DFT results

At the r2SCAN+SOC level, TiMoC [R3m, rhombohedral] shows a calculated E_gap of 0.00 eV.

At the VASP (PBEsol) level, hafnium-doped MoS2 with a dopant concentration of 10^19 cm⁻³, grown at 900 °C and anion share 0.6 shows a log10 of the solubility limit in cm⁻³ of 17.08 and a chemical-potential supersaturation of 0.527 eV.

According to GGA-PBEsol, ordered Ga0.5Al0.5N [R-3m, rhombohedral] has a second-order elastic constant C33 of 588.4 GPa, a second-order elastic constant C44 of 146.1 GPa, a polycrystalline Poisson's ratio ν (Hill average) of 0.211, a longitudinal sound velocity v_l (polycrystalline) of 9.104 km/s, a speed of sound (shear waves, polycrystal) of 5.511 km/s and a Debye temperature (elastic) of 876.8 K.

According to rev-vdW-DF2, SnMgO2 [Imma, orthorhombic] has a cell volume per atom of 16.9 Å3/atom.

According to r2SCAN meta-GGA, BaLa2Cu6 [P6/mmm, hexagonal] has a formation energy from the elements of -0.12 eV atom⁻¹.

According to HSE06 hybrid DFT, BaCuSeF [Cmme] has a calculated direct band gap of 2.87 eV and a density ρ of 5.47 g/cc. When BaCuSeF (P4/nmm) is measured, the band gap is 3.0 eV (298 K, bulk sample, undoped).

According to GGA-PBEsol, zinc-blende ZnS (+2% biaxial strain in the (001) plane, other dimensions held) has a mean nearest-neighbour distance of 2.351 Å, a shortest Zn nearest-neighbour distance of 2.351 Å and a maximum first-shell bond length around zinc of 2.351 Å.

At the r2SCAN, from the optical spectrum level, RbBa3Bi4O12 [R32, rhombohedral] shows a free-carrier plasma energy of 3.18 eV.

At the r2SCAN+D4 level, HgScSBr [Pmmn, orthorhombic] shows a density ρ of 5.24 g/cc, a signed distance to the hull of all other phases (positive above) of 49 meV/atom and a N(E_F) of 0.26 per eV per atom.

According to r2SCAN+rVV10, the (02-21) surface of Y2HgSe4 [P-3m1] has a surface IP of 5.72 eV.

At the r2SCAN+rVV10 level, Na2LiInAs2 [Ibam, orthorhombic] shows a formation energy from the elements of -0.63 eV atom⁻¹.

According to r2SCAN, of the electrons alone, RbAlSe2 [C2/c, monoclinic] has a refractive index of 1.944 and a linear birefringence of 0.162.

At the r2SCAN+rVV10 level, Hg2Ta2O7 [Fd-3m] shows a calculated E_gap of 1.07 eV. Measurements on it find a band gap of 1.8 eV.

At the r2SCAN meta-GGA level, CsAu3 [P-62m] shows a solar absorptance α_s (flat surface) of 41 %, a plasmonic figure of merit −ε′/ε″ at 555 nm of 0.96, a reflectance (555 nm) of 49 % and a variation of reflectance R with polarisation at 555 nm of 58 points.

According to r2SCAN meta-GGA, Na4SrSI4 [Pmmn, orthorhombic] has a density ρ of 3.71 g/cc, a signed distance to the hull of all other phases (positive above) of 38 meV/atom and a cohesion energy of 3.05 eV atom⁻¹.

At the GGA-PBE level, Ti3MoSn2B4 [P-6m2, hexagonal] shows a calculated E_gap of 0.00 eV.

At the GGA-PBE level, the (10-14) surface of BaLaS2 [R-3m] shows a vacuum work function of 1.95 eV.

According to optB86b-vdW, Ge5Te4Br2 [Cm, monoclinic] has a cell volume per atom of 28.9 Å3/atom.

At the GGA-PBEsol level, CsRbBa2Cl6 [P4/mmm] (on the lattice of CsRbPb2Cl6) shows a calculated E_g^dir of 4.427 eV.

According to r2SCAN meta-GGA, Ba2FeH6 [Fm-3m, cubic] has a formation energy from the elements of -0.54 eV atom⁻¹.

According to HSE06 hybrid DFT, Chevrel-phase Mo3S4 has a calculated E_gap of 0.00 eV. Experiment gives Mo3S4 (R-3) a band gap of 0 eV (Mo6PbS8 type, a metal, no gap).

At the r2SCAN+rVV10 level, BaBeGe2Te6 [P1, triclinic] shows a density ρ of 5.48 g/cc, a signed distance to the hull of all other phases (positive above) of 39 meV/atom and a cohesion energy of 3.46 eV atom⁻¹.

According to GGA-PBEsol, ordered Ga0.5Al0.5Sb [C222, orthorhombic] has a lowest optical phonon frequency at Γ (imaginary shown as negative) of 17.86 1/cm.

At the a symmetry test for polarity (on r2SCAN's structure) level, GeF3 [R-3, rhombohedral] shows an ideal switching field of 0.0 MV/cm.

At the GGA-PBE level, Zr2NiZnAl2 [C2/m, monoclinic] (-3% biaxial strain in the (001) plane) shows a calculated E_gap of 0.00 eV.

At the r2SCAN+U+rVV10 level, LiFeRuI6 [P312, trigonal] shows a maximum local moment m_max of 3.83 Bohr magnetons, a volume magnetization μ_0M of 0.00 T and an energy gain of the FM state over the most stable alternative spin configuration of -15 meV per magnetic atom.

At the r2SCAN meta-GGA level, WMo2Rh6Zn [P21/m] (no spin) shows a cell volume per atom of 14.1 Å3/atom.

At the HSE (33% exact exchange) defect energies in mass action level, SnSe, doped with 10^19 cm⁻³ Na, grown at 450 °C with anion share 1 shows a log10 of the free hole concentration p in cm⁻³ of 19.10, a base-10 logarithm of the compensating charge per cubic centimeter of 14.26 and a chemical-potential supersaturation of -0.114 eV.

At the HSE06+D3 level, In3AsSe3 [R3m, rhombohedral] shows a formation energy from the elements of -0.49 eV atom⁻¹.

According to r2SCAN+D4, ordered HgI0.5Br0.5 [I4mm, tetragonal] has a density ρ of 7.51 g/cc and a signed distance to the hull of all other phases (positive above) of 4 meV/atom.

At the PBEsol with the coupling to phonons level, WRe2B [Cmcm, orthorhombic] shows a Sommerfeld coefficient of 5.54 mJ/(mol K²).

According to r2SCAN meta-GGA, Fe2Co4GaSi [R-3m, rhombohedral] has a maximum local moment m_max of 3.00 Bohr magnetons, a volume magnetization μ_0M of 1.44 T, an abs((N_↑ − N_↓)/(N_↑ + N_↓)) at E_F of 100 % and an energy gain of the FM state over the most stable alternative spin configuration of 181 meV per magnetic atom.